First-principles data

CuZn₃W₄O₁₆ (No. 3)
functional: r²SCAN+U
conventional cell volume (24 atoms): 263.3 Å³

CaAl₂S₄ (No. 97)
functional: MACE-MPA-0 (machine-learned potential)
volume of the conventional unit cell (Z = 2): 311.5 Å³

Nb₂PdIn (No. 51)
functional: r2SCAN
cell volume V: 142.2 Å³
number of formula units Z: 2
volume per atom: 17.77 Å³

KCoFeF₆ (No. 150)
functional: PBE+U
volume of the unit cell (27 atoms): 401.2 Å³